Calculated properties

r2SCAN+rVV10 with HSE06 band edges run on monolayer BiOI on Cr(110) (remark: this method failed a lab check: a barrier's change between two contacts, against spectra) finished: hole injection barrier = 2.662 eV
r²SCAN run on Sc2(SeO3)(SeO4)(TeO3) in P21/c, at 300 kelvin finished: lattice thermal conductivity (κ_l) along [100] = 1.3 W/m-K, κ_L,b = 1.1 W/m-K, c-axis phonon thermal conductivity k_ph = 0.89 W/m-K
DFT-LDA run on FePt5 in P-62m finished: density of states within about 0.2 eV of the Fermi energy = 1.081 states/eV per atom, near-E_F spin polarization = 2.90 %, maximum spin magnetic moment on a single atom = 3.105 μB
r2SCAN+rVV10 run on Tl2SrBe2F8 in C2 finished: Tl-site V_zz = -4.33 ×10²¹ V/m², Tl quadrupolar asymmetry parameter η_Q = 0.90, Sr-site V_zz = -6.99 ×10²¹ V/m², Sr quadrupolar asymmetry parameter η_Q = 0.50, absolute value of eQV_zz/h at the strontium nucleus = 51.5 MHz, position of the highest-frequency peak in the strontium NQR spectrum = 8.41 MHz
HSE run on CaCu3Sn4O12 in Im-3 finished: relative contribution of four-phonon processes to the scattering of heat-carrying modes at 300 K, from the Boltzmann transport equation with HSE06 = 15.9 %
r2SCAN+rVV10 run on BiSbS3 in Pnma, (103) slab, outermost layer S, subsurface S, S, BiSb (out of BiSbS) and BiSbS, from the bulk band edges finished: valence band maximum below the vacuum level = 5.6 eV
r²SCAN run on interface between Au3In and InGaP2 (001) finished: interface energy per unit area = 0.28 J/m^2
r²SCAN run on Y2SiB3 in Fmmm finished: volume-normalised absorption cross-section of a small spherical particle in water over 400–700 nm = 13 μm²/μm³, volume-normalised absorption cross-section of a small spherical particle in water over 700–1350 nm = 10 μm²/μm³
r²SCAN run on Pd5PtAl6 in Immm finished: Drude plasma energy ħΩ_p = 7.19 eV, r.m.s. Fermi speed = 9.83 ×10⁵ m/s, interconnect figure of merit ρλ = 9.71 ×10⁻¹⁶ Ω m², plasma frequency along the direction where it is lowest = 6.92 eV, maximum plasma energy ħω_p = 7.48 eV, ρ_0λ along the best axis = 9.07 ×10⁻¹⁶ Ω m²
r2SCAN with HSE06 band edges run on Hf2N2S in Immm, vacant nitrogen site finished: (0/−1) CTL above the VBM = 2.92 eV, (0/−1) CTL below the CBM = 0.29 eV, (−1/−2) CTL above the VBM = 3.06 eV
r²SCAN run on Pt2MnGa in P4/mmm finished: E_f = -0.7 eV/atom
r2SCAN+U run on nickelblödite (Na2Ni(SO4)2·4H2O), (001) slab, outermost layer O, subsurface H finished: surface formation energy = 0.4 J/m^2
r2SCAN+SOC run on La2Rh2In3 in C2/m, (100) slab, 9.4 Å thick film finished: calculated energy gap = 0.0 eV
r2SCAN+U run on Mn3O2F4 in P42/mnm finished: distance to the convex hull = 30 meV atom⁻¹, ρ = 4.25 g/cm^3
r²SCAN run on V2RuPt in Pmmm, 4 + 4 superlattice finished: calculated energy gap = 0.0 eV
r2SCAN+rVV10 run on C8H8N6NiS2 in P21/c finished: N_V (300 K) = 2.8e+20 cm⁻³, ΔE to next VB (same spin) = 0.00 eV, energy separation between the spin-up and spin-down valence-band maxima = 0.33 eV
r²SCAN run on KNaThF6 in P-3 finished: 1D u_rms(K) at 298 K = 0.123 Å, 1D u_rms(Na) at 298 K = 0.141 Å, 1D u_rms(Th) at 298 K = 0.083 Å, 1D u_rms(F) at 298 K = 0.119 Å
r²SCAN run on NiZr2N2 in I4/mmm, (110) surface, no spin finished: surface formation energy = 1.7 J/m^2
r²SCAN run on spinel CuRh2Se4 finished: current spin polarisation (positive for majority spin) = 0.00 %, minimum directional plasma frequency = 1.91 eV, plasma frequency maximized over polarization directions = 1.91 eV, ρλ product = 27.0 10⁻¹⁶ Ω m², ρ × λ (best axis) = 27.0 10⁻¹⁶ Ω m², ρλ along the worst axis = 27.0 10⁻¹⁶ Ω m²
r2SCAN+U shifted to the HSE06 gap run on LiBaCeO3 in Cmcm finished: calculated absorption edge offset above E_g = 0.66 eV, photon energy hν at the 10 per micron onset of direct absorption = 6.30 eV, direct optical absorption coefficient α at λ = 589 nm = 0.91 per μm, ideal solar conversion efficiency of a 0.5 micron thick PV cell without phonon-assisted absorption = 14.8 %
r2SCAN+rVV10 run on C12H11ClN4O in P-1 finished: elastic constant C11 = 30.3 GPa, elastic constant C12 = 13.8 GPa, elastic constant C13 = 12.6 GPa, elastic constant C22 = 17.1 GPa, elastic constant C23 = 10.6 GPa, elastic constant C33 = 22.9 GPa
r²SCAN run on CaVO2 in C2/m finished: magnetic moment = 0.0 μB per atom
r2SCAN+rVV10 run on CdIBr in R3m, (10-14) slab finished: surface formation energy = 0.2 J/m^2
r2SCAN+rVV10 run on Cmcm ScGe2(010) on R-3m MgCN2(01-12) (remark: this method failed a lab check: work of separation) finished: work of separation W_sep = 0.696 J/m^2